| formula | symmetry | case | theory | remark | surface electron affinity [eV] | expt. |
|---|---|---|---|---|---|---|
| Cu1 F7 Ru1(101) | Imma, #74 | terminated by 2 F over 2 F and 2 F, from the bulk band edges | DFT-r2SCAN | - | 7.71 | - |
| O4 Sn1 Ti1(110) | I41md, #109 | terminated by 2 O over TiSn, from the bulk band edges | DFT-HSE06 | - | 5.26 | - |
| C8H4N4O2Pb(111) | C2221, #20 | terminated by H over N, from the bulk band edges | DFT-HSE06 | - | 2.66 | - |
| C12H14N2NiO4(10-1) | C2/c, #15 | terminated by a half layer of H over 0.5 H (out of C2H), a half layer of H, a half layer of N, a half layer of C, a half layer of CH, a half layer of H, a half layer of H, H, H, a half layer of CH, a half layer of C, a half layer of N, a half layer of H, C2H0.5 (out of C2H), O, a half layer of H and O, from the bulk band edges | DFT-HSE06 | - | 2.60 | - |
| Ba2 Co1 Mo1 O6(100) | Fm-3m, #225 | terminated by O over 2 Ba, from the bulk band edges | r2SCAN+U | - | 1.45 | - |
| warwickite-type MgGaO(BO3) | - | (210) surface plane, terminated by 4 O over B, from the bulk band edges | DFT-HSE06 | - | 2.21 | - |
| C7H3AgN2O6(011) | P21/c, #14 | terminated by O (out of CO2) over O (out of C3O2), N, O, CH, H, CON, C, H, C3O (out of C3O2), CO (out of CO2) and CNH, from the bulk band edges | r2SCAN+rVV10 | - | 5.61 | - |
| Bi2 Ga1 Ni1 O6(0001) | R3, #146 | terminated by Bi over 3 O, from the bulk band edges | DFT-r2SCAN | - | 3.82 | - |
| perrierite-type Sr4Ti5Si4O22(010) | C2/m, #12 | terminated by a half layer of Ti2O12 over Sr4Ti3Si4O10, from the bulk band edges | DFT-r2SCAN | - | 4.87 | - |
| Ca2Ga2O5 | Ima2 | (010) surface, ending in half a plane of O over O, from the bulk band edges | DFT-r2SCAN | - | 3.67 | - |
| Mg2 O3 Sr1(010) | Immm, #71 | terminated by Mg2 O3 Sr1 over Mg2 O3 Sr1, from the bulk band edges | DFT-r2SCAN | - | 0.88 | - |
| lithium hydrogen selenite(001) | P212121, #19 | terminated by O over Li, from the bulk band edges | DFT-HSE06 | - | 1.67 | - |
| Ba1 Ge7 P12(11-20) | R-3, #148 | terminated by a half layer of BaGe over P, from the bulk band edges | DFT-HSE06 | - | 3.18 | - |
| Ga1 Mo1 O4(110) | I41md, #109 | 6.9 Å thick | DFT-r2SCAN | - | 5.00 | - |
| Rb2C6O4Br2·2H2O(11-1) | P21/c, #14 | terminated by Br (out of BrH) over a half layer of Rb2O2, H (out of BrH) and OH, from the bulk band edges | DFT-HSE06 | - | 3.00 | - |
| Sb4 Si1 Te7(0001) | P-3m1, #164 | terminated by Te over Sb, Te and Si, from the bulk band edges | r2SCAN+rVV10 | - | 4.22 | - |
| anhydrite (calcium sulfate) | - | (001) surface plane, terminated by O over CaSO2, from the bulk band edges | DFT-r2SCAN | - | 0.82 | - |
| ordered Hf0.5Zr0.5O2(010) | P21/c, #14 | terminated by 2 O over HfZr, from the bulk band edges | DFT-HSE06 | - | 3.24 | - |
| ordered InTe0.5Se0.5 | Cm, #8 | ultrathin sheet, number of layers: 1 | MGGAC | doubtful | 3.55 | - |
| Zn2SnSiN4 | Pmn21 | (110) surface, 8.4 Å film | TASK | - | 3.15 | - |
| Ba1 Cu1 S2 Sc1 Se1(130) | Cmcm, #63 | terminated by Cu over Ba, from the bulk band edges | DFT-HSE06 | - | 2.60 | - |
| silver aluminum sulfide(100) | Pna21, #33 | 9.9 Å thick | DFT-HSE06 | - | 3.72 | - |
| α-LiErO2(103) | - | terminated by Er over O, from the bulk band edges | DFT-HSE06 | 4f levels left out | -1.07 | - |
| GaRuF6 | R-3 | (01-12) surface, ending in F over 2 F, from the bulk band edges | DFT-HSE06 | - | 6.51 | - |
| CaMg2Sb2 | P-3m1 | (10-11) surface, ending in Mg over Sb, from the bulk band edges | DFT-HSE06 | - | 2.59 | - |
| beta-molybdenum trioxide(010) | - | terminated by O over a half layer of O and Mo, from the bulk band edges | DFT-HSE06 | - | 6.19 | MoO3 (Pnma): surface electron affinity 6.4 eV |
| Br2 Pb3 S2(110) | C2/m, #12 | 8.0 Å thick | DFT (LDA) | - | 3.78 | - |
| Cu1 Eu1 F1 Te1(102) | P4/nmm, #129 | terminated by CuF over Te, from the bulk band edges | DFT-r2SCAN | - | 2.23 | - |
| antimony trisulfide(20-1) | C2/m, #12 | terminated by Sb over Sb and S, from the bulk band edges | DFT-HSE06 | - | 3.80 | - |
| ordered Cd0.5Hg0.5Te(11-20) | P3m1, #156 | 9.2 Å thick | DFT-r2SCAN | - | 3.97 | - |
| chalcopyrite cadmium silicon arsenide(110) | - | terminated by As over CdSi, from the bulk band edges | DFT-HSE06 | - | 3.87 | CdSiAs2 (chalcopyrite, I-42d): surface electron affinity 3.85 eV |
| Zr2Ni2GaBi | I-42d | (101) surface, ending in Ni over ZrBi, Ni and ZrGa, from the bulk band edges | DFT-r2SCAN | - | 3.66 | - |